Simulation summary

Compound, Symmetry, Theory, Remark, Result
ordered InSb0.5P0.5, No. 160, "r2SCAN, harmonic", -, "lowest zone-centre optical mode frequency calculated with r2SCAN (negative if imaginary) 42 1/cm; highest Γ-point phonon frequency without LO-TO splitting (r2SCAN) 297 1/cm; ω_min at cell-doubling q-points (r2SCAN, negative if imaginary) 30 1/cm; frequency of the most unstable phonon mode from r2SCAN (negative, or 0 if all modes are stable) 0 1/cm; upper limit of the r2SCAN phonon spectrum 312 1/cm; ⟨ωph⟩ (r2SCAN) 154 1/cm"
ScGeTe4, P-1, "r2SCAN+rVV10, harmonic", relaxed again to a volume 8% larger than its try's, "lowest zone-centre optical mode frequency calculated with r2SCAN (negative if imaginary) 23 1/cm; highest Γ-point phonon frequency without LO-TO splitting (r2SCAN) 260 1/cm; ω_min at cell-doubling q-points (r2SCAN, negative if imaginary) -12 1/cm; frequency of the most unstable phonon mode from r2SCAN (negative, or 0 if all modes are stable) -12 1/cm; upper limit of the r2SCAN phonon spectrum 262 1/cm"